First-principles data

According to r2SCAN+U, LiMnF₃ in P-3c1 has a unit cell volume (Z = 6) of 316.2 Å³ and a volume per atom of 10.54 Å³. According to RPBE, Pb₂VO₂(SeO₃)₂Cl in P2₁ (remark: it relaxed far from the starting structure) has a volume of the conventional unit cell of 553.3 Å³ and a number of atoms in the cell of 28. According to r2SCAN meta-GGA, Si₂CGe in I-42d has a unit cell volume of 238.3 Å³ and a number of formula units Z of 4. At the PBEsol+D3 level, BaZnBiF in P4/nmm shows a volume of the unit cell of 186.3 Å³ and a number of atoms in the cell of 8. According to rev-vdW-DF2, Sn₄PtS₂Se₈ in P3m1 has a unit cell volume (Z = 1) of 365.2 Å³. According to HSE06 hybrid DFT, Au7Ni2 in P-31m has a unit cell volume of 145.0 Å³ and a number of atoms in the cell of 9. At the r2SCAN+U level, Mg₇VO₈ in Pmmm shows a cell volume V of 150.4 Å³ and a number of atoms in the cell of 16. At the r2SCAN+D4 level, LaBiOSe2 in P21/m shows a conventional cell volume (Z = 2) of 250.7 Å³. According to rev-vdW-DF2, ScGe₂SbS₅ in P3m1 has a volume of the unit cell of 192.2 Å³ and a number of formula units Z of 1. According to DFT-LDA, rutile vanadium(IV) oxide in P4₂/mnm has a volume of the conventional unit cell of 56.40 Å³, a number of atoms in the cell of 6 and a volume per atom of 9.400 Å³. At the SevenNet-0 (machine-learned potential) level, copper(I) arsenide in Pm-3n shows a unit cell volume (Z = 2) of 106.6 Å³. At the GFN1-xTB (tight binding) level, Ga4SbAs3 in P-43m shows a unit cell volume of 202.5 Å³, a number of formula units Z of 1 and a volume per atom of 25.32 Å³. At the r2SCAN meta-GGA level, LaBi₂F₁₁ in Ibam shows a unit cell volume of 964.9 Å³ and a number of formula units Z of 4. At the r2SCAN+rVV10 level, CsCd₂Se₃ in C2 shows a conventional cell volume (24 atoms) of 788.9 Å³ and a volume per atom of 32.87 Å³. According to DFT (PBE), CdZn3O4 in P3m1 has a unit-cell volume of 107.2 Å³, a number of atoms in the cell of 8 and a volume per atom of 13.40 Å³. At the r2SCAN meta-GGA level, Cr2B in I4/mcm shows a cell volume of 110.5 Å³ and a number of formula units Z of 4. According to r2SCAN meta-GGA, NiIr₄ in I4/m has a cell volume of 135.8 Å³, a number of formula units Z of 2 and a volume per atom of 13.58 Å³. At the r2SCAN+rVV10 level, dihafnium silicide in I4/mcm shows a unit cell volume (Z = 4) of 220.6 Å³ and a volume per atom of 18.38 Å³. At the DFT (PBE) level, V2WTa2C5 in R-3m shows a volume of the unit cell (hexagonal axes) of 306.6 Å³ and a number of formula units Z of 3. At the SevenNet-0 (machine-learned potential) level, Tl2BiOF5 in I4mm shows a unit cell volume of 382.9 Å³ and a number of formula units Z of 2. At the r2SCAN meta-GGA level, Ge₁₃C in I-4m2 shows a unit cell volume (Z = 2) of 591.7 Å³. According to BLYP, TaCuGa₂ in P4/mmm has a conventional cell volume (Z = 1) of 63.32 Å³. At the SevenNet-l3i5 (machine-learned potential) level, CdZn₂O₃ in Cm shows a cell volume of 332.7 Å³ and a number of formula units Z of 4. At the SevenNet-l3i5 (machine-learned potential) level, Ir3Pt5 in P4/mmm shows a unit-cell volume (8 atoms) of 122.2 Å³.